{"compound": "ZrGa2-type TiAl2", "method": "EAM (force field)", "unit cell volume (12 atoms) [Å³]": 199.3, "volume per atom [Å³]": 16.60}
{"compound": "NaBe2As2", "space_group": "Pnma", "method": "r²SCAN+rVV10", "unit cell volume [Å³]": 331.4, "number of formula units Z": 4, "volume per atom [Å³]": 16.57}